Computed values

HfMnB4 (space group P6/mmm, No. 191) / r²SCAN / magnetization M: 0.0 μ_B/atom
Fe4Co4PtNi (space group Amm2, No. 38) / r²SCAN / magnetization M: 1.9 μ_B/atom
InGeTe (space group R-3m, No. 166) / vdW-DF3-opt2 / magnetization M: 0.0 μ_B/atom
Gd3ScO (space group Pm-3m, No. 221), under biaxial strain of +2.4% in the (001) plane, other dimensions fixed / rMS-RPBEl (remark: not the ground state) / magnetization M: 4.5 μ_B/atom
Cs2La4IrSi11 (space group P-6m2, No. 187) / r²SCAN / magnetization M: 0.0 μ_B/atom
CrPt5Sb (space group P4/mmm, No. 123) / r²SCAN / magnetization M: 0.5 μ_B/atom
Ag2CuP2O7 (space group C2/c, No. 15) / r2SCAN+U / magnetization M: 0.0 μ_B/atom
Pr5Si4 (space group P41212), no spin / r²SCAN (remark: 4f moments left out) / magnetization M: 0.0 μ_B/atom